Computed values

Compound	Symmetry	Method	Result
Heusler LaAg2In	-	r2SCAN	unit-cell volume (Z = 4) 373.2 Å³
tetragonal NaCu2VSe4	P-42m	HSE06	volume of the conventional unit cell (Z = 1) 227.6 Å³
K4ZnAs2	R-3m	HSE06	cell volume (hexagonal axes) 779.1 Å³; number of atoms in the cell 21
orthorhombic Y4Mn13B4	Cmmm	PBE	volume of the unit cell (Z = 2) 635.9 Å³; volume per atom 15.14 Å³
trigonal Ti3W3Al2C4	P3m1	PBEsol	volume of the unit cell (12 atoms) 146.0 Å³
La8Ir3Pt2	P-1	r2SCAN	volume of the unit cell 399.0 Å³; number of atoms in the cell 13
orthorhombic Ca2YAgSe4	Cmmm	r2SCAN+rVV10	unit cell volume (Z = 2) 397.6 Å³
Rb2NaAs	P63/mmc	r2SCAN	volume of the conventional unit cell (Z = 2) 287.5 Å³
monoclinic Pb2Sn2Se2TeS	Cm	vdW-DF2	unit cell volume 537.6 Å³; number of atoms in the cell 16
Sr2TaNbO7	Cm	r2SCAN	unit cell volume 392.2 Å³; number of formula units Z 2; volume per atom 17.83 Å³
tetragonal K4OBr2	I4/mmm	PBE	cell volume (Z = 2) 458.2 Å³
La2ZnPtO6	R-3	PBEsol	conventional cell volume (hexagonal axes, Z = 3) 369.3 Å³; volume per atom 12.31 Å³